## Nb2Mn3Ni [P63/mmc], (0001) surface, ending in Ni over Nb
r2SCAN results
work function: 3.65 eV

## SrLa₂Ga₆ [#191], (10-13)-oriented surface
r2SCAN results
work function: 3.63 eV

## TaFeAs [Pnma], (013) surface
r2SCAN results
work function: 4.20 eV

## hexagonal diterbium trioxide, (0001)-oriented surface, 5.8 Å film
rMS-RPBEl results
work function: 3.60 eV
measured: Tb2O3 (Ia-3): work function 2.1 eV (apparent, from Richardson plot, thermionic emission)

## CaCo₂Si₂ [#139], (100)-oriented surface, 11.5 Å film
PBEsol results
work function: 4.15 eV

## Mg₂Au₃Ag₃ [#71], (010)-oriented surface, 9.6 Å film
r2SCAN results
work function: 4.28 eV

## Sr₃Ge₂N₂ [#11], (20-1)-oriented surface, Sr termination above Sr and Ge
r2SCAN results
work function: 2.86 eV

## NbW₄Mo₃ [#47], (011)-oriented surface, WMo termination above WMo and NbW
r2SCAN results
work function: 3.90 eV

## WSSe, Sb substituting for W (next to 4 S and 2 Se) in a sheet, 25% Sb
vdW-DF-cx results
work function: 5.39 eV

## TaNb5C4 [C2/m], (11-1) surface
r2SCAN+rVV10 results
work function: 3.47 eV

## Y₆Al₂C, (111) slab, about 11 Å thick (on the ordered crystal's own axes)
PBEsol results
work function: 3.58 eV

## W-phase YMgZn₂, (211)-oriented surface
r2SCAN results
work function: 3.51 eV

## Nb₅GeSb₂ [#140], (101)-oriented surface
r2SCAN+rVV10 results
work function: 4.29 eV

## Ti₅Si [#65], (100)-oriented surface, 5.9 Å film
HSE06 results
work function: 3.82 eV

## CrRh₂Te₄ [#12], (001)-oriented surface, Te termination above Rh
r2SCAN results
work function: 5.03 eV

## HfCo2Si2 [I4/mmm], (101) surface, ending in Si over Co
r2SCAN results
work function: 4.92 eV

## FeBi₂ [#140], (100)-oriented surface
r2SCAN results
work function: 4.25 eV

## BaSrMgIrO₆ [#216], (110)-oriented surface
r2SCAN results
work function: 4.93 eV

## MnPd₃Pt₂ [#65], (001)-oriented surface, MnPd₂ termination above PdPt₂
r2SCAN results
work function: 4.68 eV

## η-MgZn₂ [#194], (0001)-oriented surface, a half layer of Zn termination above Mg
r2SCAN results
work function: 4.27 eV

## monoclinic NiCo2Se4 [C2/m], (001) surface, ending in half a plane of Se over half a plane of Ni, half a plane of Se and Co
r2SCAN results
work function: 5.23 eV

## ThAl₃ [#221], (221)-oriented surface
r2SCAN results
work function: 3.74 eV

## La₂CP [#1], (100)-oriented surface, La termination above 2 P
r2SCAN results
work function: 2.87 eV

## hexagonal Laves phase VBe₂, (11-20)-oriented surface
r2SCAN results
work function: 4.89 eV